* tetragonal Tl2MoBr6 (I4/m): r²SCAN+U+rVV10 unit-cell volume 544.3 Å³, number of atoms in the cell 18
* tetragonal CaPbP2 (I-42d): DFT-PBEsol (remark: doubtful: it relaxed to a cell whose proportions differ from the given one's by over 8%) unit-cell volume 445.6 Å³, number of atoms in the cell 16
* hexagonal BaTaS3 (P63/mmc): DFT-PBEsol unit-cell volume 226.5 Å³, number of atoms in the cell 10, volume per atom 22.65 Å³
* tetragonal Ti5RhGa2 (I4/mmm): DFT-r2SCAN unit-cell volume 249.0 Å³, number of atoms in the cell 16
* cubic NpIr2 (Fd-3m): DFT-PBEsol unit-cell volume (24 atoms) 413.6 Å³, volume per atom 17.23 Å³
* monoclinic SrLuO(PO4) (C2/c): r²SCAN+rVV10 unit-cell volume 441.3 Å³, number of formula units Z 4, volume per atom 13.79 Å³
* tetragonal SrGaP (P4/nmm): DFT (LDA) unit-cell volume 151.8 Å³, number of formula units Z 2
* monoclinic Tl2Cu2Zr3Se8 (C2/m): r²SCAN+rVV10 unit-cell volume 728.7 Å³, number of formula units Z 2
* Laves phase RbBi2: optB86b-vdW unit-cell volume (24 atoms) 872.2 Å³
* monoclinic W2NiIr3Co2 (Pm): DFT-HSE06 (remark: doubtful: the cells may be in different spin or electronic states, so their differences needn't come from the stated change) unit-cell volume 103.6 Å³, number of formula units Z 1
* orthorhombic CsScF4 (Pmmn): DFT-r2SCAN unit-cell volume 427.4 Å³, number of formula units Z 4
* monoclinic AcAsTe (P21/m): r²SCAN+D4 unit-cell volume 381.1 Å³, number of atoms in the cell 12
* cubic MnCo2Pb (Fm-3m): DFT-PBEsol unit-cell volume (16 atoms) 216.7 Å³
* monoclinic Li4ZnGe2Te3S4 (C2): r²SCAN+rVV10 unit-cell volume 656.3 Å³, number of formula units Z 2
* C2ON2 (Cm): r²SCAN+rVV10 unit-cell volume 221.4 Å³, number of formula units Z 4
* hexagonal AcNi4B (P6/mmm): DFT-r2SCAN unit-cell volume (Z = 2) 161.2 Å³
* AgIn2Sn2 (Fmm2): DFT-PBEsol unit-cell volume (Z = 4) 476.3 Å³
* rhombohedral CaZnSn2 (R-3m): DFT-r2SCAN unit-cell volume (hexagonal axes, 96 atoms) 2619 Å³
* tetragonal Ti4VIn3 (I4/mmm): DFT-r2SCAN unit-cell volume 286.1 Å³, number of formula units Z 2
* LiCuGa2S4 (I-4): DFT-r2SCAN unit-cell volume (16 atoms) 306.4 Å³
* FeZrCl6 (P-31c): r²SCAN+rVV10 unit-cell volume (Z = 2) 392.3 Å³
* cubic ZrTaCo4 (F-43m): DFT-r2SCAN (remark: doubtful) unit-cell volume (Z = 4) 320.4 Å³
* cubic perovskite SrNbO3 (Pm-3m): LAK unit-cell volume (5 atoms) 69.19 Å³
* monoclinic ordered Sn0.25Si0.375Ge0.375 (Cm): vdW-DF3-opt2 unit-cell volume (16 atoms) 391.4 Å³
* orthorhombic GeSe3S (Pna21): r²SCAN+rVV10 unit-cell volume 549.6 Å³, number of atoms in the cell 20
* cubic Mg3MnSe4 (P-43m): r²SCAN+rVV10 unit-cell volume (Z = 1) 206.2 Å³, volume per atom 25.78 Å³
* trigonal Pd3AgCu3AuIn4 (P3m1): DFT-r2SCAN unit-cell volume (12 atoms) 199.6 Å³
* trigonal Ba2CaH6 (P-3m1): DFT-r2SCAN unit-cell volume 145.5 Å³, number of formula units Z 1, volume per atom 16.17 Å³
* TaPt5 (P2/m): DFT-PBEsol unit-cell volume 91.79 Å³, number of atoms in the cell 6, volume per atom 15.30 Å³
* orthorhombic ordered CuSn0.5Si0.5P2 (Aem2): DFT-PBEsol unit-cell volume 609.7 Å³, number of atoms in the cell 32
* monoclinic NaCu2PSeS3 (Cm): DFT-HSE06 unit-cell volume 321.2 Å³, number of atoms in the cell 16
* La2Ag2ZnHgGa4 (C222): DFT-HSE06 unit-cell volume 424.8 Å³, number of formula units Z 2